SCAN predicts that Si3GeSn2 (P3m1) has a unit-cell volume (Z = 1) of 148.7 Å³. PBEsol gives MgTlIn2 (P4/mmm) a unit-cell volume of 98.60 Å³ and a number of atoms in the cell of 4. PET-MAD (a learned potential that was trained on r2SCAN), at its own relaxed structure and not DFT's predicts that rhombohedral tetraboron carbide has a unit-cell volume (hexagonal axes) of 331.2 Å³, a number of formula units Z of 9 and a volume per atom of 7.360 Å³. r2SCAN+rVV10 predicts that MgCdGeTe4 (No. 82) has a unit-cell volume of 458.6 Å³ and a number of atoms in the cell of 14. r2SCAN predicts that Y6SnSe2S3 (No. 12) has a unit-cell volume (Z = 2) of 565.4 Å³. r2SCAN predicts that VCrAlC (No. 164) has a unit-cell volume (Z = 2) of 92.72 Å³. r2SCAN predicts that RhCuGa2 (No. 119) has a unit-cell volume (Z = 2) of 107.4 Å³. r2SCAN gives Ba3Sr2Ca7 (No. 10) a unit-cell volume of 617.5 Å³ and a number of formula units Z of 1. r2SCAN predicts that TiW2Ni (No. 47) has a unit-cell volume (4 atoms) of 58.68 Å³. r2SCAN predicts that Ag2MgSiTe4 (I-4) has a unit-cell volume (Z = 2) of 500.0 Å³. N12 gives MgHg2O3 (No. 71) a unit-cell volume of 156.2 Å³, a number of atoms in the cell of 12 and a volume per atom of 13.02 Å³. SCAN predicts that Ta (Im-3m) has a unit-cell volume (2 atoms) of 35.03 Å³. r2SCAN gives Nb2In2Pb13S3 (No. 187) a unit-cell volume (Z = 1) of 543.0 Å³. PBEsol gives Cs2AuCl (Cmcm) a unit-cell volume (Z = 4) of 640.3 Å³. r2SCAN+rVV10 gives bixbyite-type ytterbium sesquisulfide a unit-cell volume (80 atoms) of 1944 Å³. r2SCAN gives Zr2AuNiCu2In2 (No. 115) a unit-cell volume of 135.0 Å³ and a number of atoms in the cell of 8. MACE-MPA-0 (machine-learned potential) predicts that Zn2SeTe (P2) has a unit-cell volume of 288.0 Å³, a number of formula units Z of 3 and a volume per atom of 24.00 Å³. r2SCAN predicts that TaRh3B (No. 221) has a unit-cell volume (Z = 1) of 67.25 Å³ and a volume per atom of 13.45 Å³. LDA gives ZrTiBSe (No. 160) a unit-cell volume (hexagonal axes) of 183.0 Å³, a number of formula units Z of 3 and a volume per atom of 15.25 Å³. PBE gives VMo2GeSi5 (No. 107) a unit-cell volume of 245.8 Å³ and a number of formula units Z of 2. MACE-MPA-0+D3(BJ) (machine-learned potential) gives lanthanum diselenide (LaSe2) (No. 71) a unit-cell volume of 337.3 Å³ and a number of atoms in the cell of 12. r2SCAN predicts that barium zinc oxide (BaZnO2) (No. 152) has a unit-cell volume of 201.5 Å³ and a number of atoms in the cell of 12. r2SCAN gives MgNi6CdN2 (Fm-3m) a unit-cell volume of 438.4 Å³ and a number of atoms in the cell of 40. r2SCAN predicts that Ba4P2S (No. 122) has a unit-cell volume (Z = 4) of 926.2 Å³ and a volume per atom of 33.08 Å³.